Computed values

| Compound | Space group | Theory | Frequency of the strongest IR mode [cm⁻¹] | Intensity of the strongest IR band [km/mol] | Total infrared absorption intensity [km/mol] | Frequency of the highest polar LO mode [cm⁻¹] |
|---|---|---|---|---|---|---|
| copper iron vanadium oxide Cu3Fe4V6O24 | P1, triclinic | r2SCAN+U and HSE06 | 674 | 8919 | 45719 | 1032 |
| lanthanum magnesium niobium oxide La2MgNbO6 | P21/c, monoclinic | r2SCAN and HSE06 | 318 | 1695 | 9976 | 677 |
| CaCoAs2O7 | P21/c, monoclinic | r2SCAN+U and HSE06 | 756 | 879 | 6283 | 949 |